Within r2SCAN meta-GGA, the 193Ir Mössbauer spectrum of tetragonal Sc4Ir3Zn in I4/mmm, no. 139 is found to have an average isomer shift relative to Ir metal of 1.45 mm/s.